DFT results

Crystal; Space group; System; experiment; Theory; Remark; Result
Fr2LiBiI6; Fm-3m; -; -; r²SCAN+rVV10; -; "Vzz at the Fr nucleus 0.00 ×10²¹ V/m²; Vzz at the Li nucleus 0.00 ×10²¹ V/m²; Vzz at the Bi nucleus 0.00 ×10²¹ V/m²; Vzz at the I nucleus 38.7 ×10²¹ V/m²; asymmetry parameter η of the I EFG tensor 0.00; abs(CQ) for I 644 MHz"
Rh2B; Pnnm; -; -; PET-OMat-S (machine-learned potential); -; lowest zone-centre optic mode frequency (negative when imaginary) 88.72 cm^-1
CaAuScSe3; P21/m; electrons; -; r²SCAN + spin-orbit coupling; The undoped crystal's own electrons and holes change the coefficient by 10 μV/K or more up to 10²⁰ per cm³ at 300 K, up to 10²⁰ at 600 K and up to 10²⁰ at 900 K, and the second set's often at heavier doping and lower temperature too. Those values, of which some even have their sign reversed, hang on the gap, and on giving electrons and holes the same relaxation time. r2SCAN usually makes a gap too narrow. HSE06 gives these bands a gap of 0.18 eV; "600 K Seebeck coefficient when doped to 1e+18 carriers per cubic centimeter 15 μV K⁻¹; 600 K Seebeck coefficient when doped to 1e+19 carriers per cubic centimeter 3 μV K⁻¹; 600 K Seebeck coefficient when doped to 1e+20 carriers per cubic centimeter -84 μV K⁻¹; 600 K Seebeck coefficient when doped to 1e+21 carriers per cubic centimeter -28 μV K⁻¹"
Ni2MoGa; P4/mmm; -; -; r²SCAN; -; volume 12.4 Å3/atom
Ba3Sn2P4; P21/c; -; -; r²SCAN+rVV10 shifted to the HSE06 gap; -; "theoretical excess of the optical onset over the energy gap 0.38 eV; direct optical absorption onset E_onset at 10 μm⁻¹ 2.08 eV; linear absorption coefficient (direct transitions, 589 nm) 11 per μm; limiting efficiency of a 0.5-micrometre-thick solar cell based on the direct absorption spectrum 24.0 %"
SrTiAsF; No. 129; -; -; r²SCAN; -; bulk modulus B 67 GPa
fluorite CaF2 (111)/orthorhombic Ag3PS4 (010) interface; -; -; -; r²SCAN+rVV10; -; "work of separation W_sep 0.323 J m-2; shortest interatomic distance across the interface 2.70 Å; interface dipole potential -0.320 eV"
ScPd2Au6; No. 12; -; -; r²SCAN; -; "number of 3d electrons per scandium atom in filled states 1.8; occupied Sc 3d band centre relative to EF -3.18 eV; number of 4d electrons per palladium atom in filled states 9.4; occupied Pd 4d band centre relative to EF -2.65 eV; number of 5d electrons per gold atom in filled states 9.7; occupied Au 5d band centre relative to EF -4.53 eV"
Ca2ZnBiN; P4/mmm; -; -; r²SCAN; -; "number of 3d electrons per zinc atom in filled states 9.9; occupied Zn 3d band centre relative to EF -7.74 eV; number of 6s electrons per bismuth atom in filled states 1.8; occupied Bi 6s band centre relative to EF -10.77 eV; number of 6p electrons per bismuth atom in filled states 4.8; occupied Bi 6p band centre relative to EF -2.07 eV"
TiNb2O7; No. 8; -; -; HSE; -; "theoretical Eg^dir 3.77 eV; theoretical Eg (with SOC) 3.52 eV"
Zn2SeTe; No. 25; -; ZnSe0.5Te0.5 (alloy, F-43m): band gap = 2.3 eV; HSE; -; theoretical band gap 2.01 eV
HfTi2C3; No. 71; NSP calculation; -; r²SCAN; -; "ρ 7.83 g/cm³; crystal binding energy relative to isolated atoms 7.40 eV/atom; DOS(EF) 0.13 per eV per atom"
Fr3ScF6; I4/m; -; -; LDA; -; theoretical band gap 5.43 eV
CaWO4; No. 88; -; -; GW (G0W0 from r²SCAN); -; "theoretical smallest direct gap 6.335 eV; median optical excitation energy 10.91 eV"
Ti2Cr4Si3C3; No. 15; -; -; r²SCAN; -; worst-axis resistivity scaling figure of merit ρ0 × λ 31.4 ×10⁻¹⁶ Ω m²
Ag2PdGaF6; P-1; -; -; r²SCAN; -; "energy above hull (E_hull) 59 meV atom⁻¹; crystal binding energy relative to isolated atoms 3.61 eV/atom; ρ 6.36 g/cm³"